Computed values

At the PET-MAD, harmonic, on a structure that the potential relaxed and DFT didn't level, NiZrSnO6 (space group P321) shows a ratio of the lowest phonon gap's upper edge to its lower (1 if there is no gap) by a learned potential of 1.1, a zero-point energy by a learned potential of 72.9 meV per atom and a vibrational entropy at 298 K by a learned potential of 149.4 J/(mol K).
According to a learned potential, harmonic, on a structure that the potential relaxed and DFT didn't, beta-ZnMoO4 has a ratio of the lowest phonon gap's upper edge to its lower (1 if there is no gap) by a learned potential of 1.03, a zero-point energy by a learned potential of 71.5 meV per atom and a vibrational entropy at 298 K by a learned potential of 112.8 J/(mol K). In the lab, ZnMoO4 (P-1) shows a standard entropy of 133.72 J/(mol K).
At the PET-MAD, harmonic, on a structure that the potential relaxed and DFT didn't level, SrYSnSb3 (space group P-3m1) shows a ratio of the lowest phonon gap's upper edge to its lower (1 if there is no gap) by a learned potential of 1, a zero-point energy by a learned potential of 19.7 meV per atom and a vibrational entropy at 298 K by a learned potential of 264.6 J/(mol K).
At the PET-OMat, harmonic, on a structure that the potential relaxed and DFT didn't level, Sr3IrO5 (space group C2/c) shows a ratio of the lowest phonon gap's upper edge to its lower (1 if there is no gap) by a learned potential of 1, a zero-point energy by a learned potential of 48.1 meV per atom and a vibrational entropy at 298 K by a learned potential of 238.5 J/(mol K).
At the a learned potential, harmonic, on a structure that the potential relaxed and DFT didn't level, AgHgZnInSeS3 (space group P1) shows a ratio of the lowest phonon gap's upper edge to its lower (1 if there is no gap) by a learned potential of 1.06, a zero-point energy by a learned potential of 31.7 meV per atom and a vibrational entropy at 298 K by a learned potential of 302.4 J/(mol K).
At the PET-OMat, harmonic, on a structure that the potential relaxed and DFT didn't level, NiW2O7 (space group C2/c) shows a ratio of the lowest phonon gap's upper edge to its lower (1 if there is no gap) by a learned potential of 1.21, a zero-point energy by a learned potential of 70.8 meV per atom and a vibrational entropy at 298 K by a learned potential of 185 J/(mol K).
According to PET-MAD, harmonic, on a structure that the potential relaxed and DFT didn't, Au2InSn2Si3 (space group P-3m1) has a ratio of the lowest phonon gap's upper edge to its lower (1 if there is no gap) by a learned potential of 1, a zero-point energy by a learned potential of 33.0 meV per atom and a vibrational entropy at 298 K by a learned potential of 304.8 J/(mol K).
At the PET-MAD, harmonic, on a structure that the potential relaxed and DFT didn't level, ZrMoO5 (space group P-1) shows a ratio of the lowest phonon gap's upper edge to its lower (1 if there is no gap) by a learned potential of 1, a zero-point energy by a learned potential of 70.4 meV per atom and a vibrational entropy at 298 K by a learned potential of 132.3 J/(mol K).